DFT results

LiZr2Cd5 (space group I4/mmm)
functional: r2SCAN
worst-axis ρ_0λ: 26.8 ×10⁻¹⁶ Ω m²

LuAu2GaS4 (space group I-4)
functional: r²SCAN+D4
remark: doubtful
mean clamped-ion dielectric constant: 7.411
orientationally averaged refractive index in the long-wavelength limit: 2.722

SrPd2Al3 (space group P6/mmm)
functional: r2SCAN
Sr 4d partial density of states at the Fermi level per eV per Sr atom: 0.52
Pd 4d partial density of states at the Fermi level per eV per Pd atom: 0.17
Al 3p partial density of states at the Fermi level per eV per Al atom: 0.42

O3-NaCrO2, at a temperature of 300 K
functional: r²SCAN+U
frequency below which phonons contribute 50% of κ_L in 100 nm grains: 181 1/cm
frequency below which phonons contribute 90% of κ_L in 100 nm grains: 320 1/cm

NbPt2Cu (space group P4/mmm)
functional: r2SCAN
electronic density of states N(E_F) with SO coupling: 0.59 per eV per atom
atomization energy per atom with SOC: 5.63 eV/atom

RbKSe3 (space group Cmc21)
functional: r²SCAN+rVV10
energy above hull (E_hull): 0.0 meV per atom
cohesive energy: 2.94 eV/atom
mass density: 3.83 g/cc

NaBiTi2O6 (space group R3)
functional: HSE03+SOC
cell volume per atom: 11.8 A^3/atom

Ba2Ga3Si (space group P-6m2)
functional: r2SCAN
unscreened plasma frequency: 3.12 eV
√⟨v_F²⟩: 4.49 ×10⁵ m/s
ρ_0λ product: 23.8 ×10⁻¹⁶ Ω m²
ω_p,min: 1.17 eV
plasma frequency along the direction where it is highest: 3.73 eV
resistivity × MFP along the best axis: 16.8 ×10⁻¹⁶ Ω m²

TlCd5O(OH)6F5 (space group P1)
functional: r²SCAN+rVV10
mass density: 6.00 g/cc
cohesive energy: 3.54 eV/atom

K2Cu(CO3)2 (space group Fdd2)
functional: r²SCAN+U
K-site V_zz: 1.55 ×10²¹ V/m²
asymmetry parameter of the electric field gradient at K: 0.62
K quadrupolar coupling constant C_Q (absolute value): 2.27 MHz
highest-frequency K NQR line: 1.20 MHz
Cu-site V_zz: -9.33 ×10²¹ V/m²
asymmetry parameter of the electric field gradient at Cu: 0.32

BaBiScHfS6 (space group Pc)
functional: HSEsol
calculated E_g^dir: 2.10 eV
calculated band gap with SOC: 1.68 eV
mass density: 5.49 g/cc
decomposition energy ΔE_d (compound minus competing phases): 40 meV per atom

TlWSbO6 (space group Ima2)
functional: r2SCAN
Sb 5s orbital occupancy per atom: 0.6
VBM-referenced center of mass of the occupied Sb 5s partial DOS: -8.14 eV
Sb 5p orbital occupancy per atom: 1.0
VBM-referenced center of mass of the occupied Sb 5p partial DOS: -4.81 eV
O 2p orbital occupancy per atom: 4.9
VBM-referenced center of mass of the occupied O 2p partial DOS: -2.31 eV

amorphous 69.3TiO2–24.2Nb2O5–6.5La2O3 (mol%)
functional: r²SCAN+rVV10
remark: a learned potential made the glass
ρ: 4.457 g/cc
modulus of elasticity: 94.187 GPa
mean cationic coordination number ⟨CN⟩: 5.812
average bond length d_avg: 2.027 angstrom
formation energy E_f: -3.170 eV/atom

ilmenite NaBiO3 (space group R-3)
functional: AM05
lattice parameter a: 5.614 angstrom
c-axis lattice parameter: 16.246 angstrom
measured: a = 5.567, c = 15.989 Å (ilmenite, powder neutron diffraction)

Na2CaV4O12 (space group P4/nbm)
functional: r2SCAN
bulk-to-shear modulus ratio: 1.64
longitudinal wave velocity: 5.44 km s⁻¹
transverse acoustic velocity: 3.15 km s⁻¹
mean sound speed: 3.50 km s⁻¹
Debye temperature: 433 K
κ_L,min: 1.1 W/m-K

CaMg2Ti2O7 (space group Cmc21)
functional: r2SCAN
calculated nonpolar reference bandgap: 2.50 eV

GeNbTe6 (space group C2/m)
functional: r²SCAN+D4
net magnetization: 0.00 μ_B/atom

Mg6Zn7 (space group R-3m)
functional: r2SCAN
cell volume per atom: 17.2 A^3/atom

Zn2GeSiP4 (space group I-4), at a temperature of 600 K
functional: r2SCAN
frequency below which phonons contribute 50% of κ_L in 100 nm grains: 71 1/cm
frequency below which phonons contribute 90% of κ_L in 100 nm grains: 148 1/cm

WMoSn (space group I4/mmm), biaxially strained by +1% in the (001) plane, cell otherwise fixed
functional: CHGNet 0.3.0 (machine-learned potential)
remark: doubtful: it relaxed to a cell whose proportions differ from the given one's by over 8%
softest optical mode frequency at q = 0 (negative if unstable): 35.57 1/cm

Hf4C3Sb (space group P63/mmc)
functional: r2SCAN
formation enthalpy: -0.96 eV/atom

Fe2Ni9Pb (space group P4/mmm), at the lattice parameters of Fe2Ni9Ge
functional: WC
electronic density of states near the Fermi level (within about 0.4 eV): 0.797 states/eV per atom
spin polarization near the Fermi level: -40.72 %
max. atomic spin moment m_s: 2.798 μB

ZrTiMn (space group Imma)
functional: r2SCAN
interband part of Im ε(ω) at a photon energy of 0.5 eV: 84
interband part of Im ε(ω) at a photon energy of 0.75 eV: 61
interband part of Im ε(ω) at a photon energy of 1 eV: 39
interband part of Im ε(ω) at a photon energy of 1.25 eV: 26
interband part of Im ε(ω) at a photon energy of 1.5 eV: 24
interband part of Im ε(ω) at a photon energy of 2 eV: 24

NbRuIrCo (space group Pmmm), -1.6% biaxial strain in the (001) plane
functional: r2SCAN
largest Nb–ligand distance in the first coordination shell: 2.704 angstrom
relative change in the (001) interplanar spacing: 1.507 %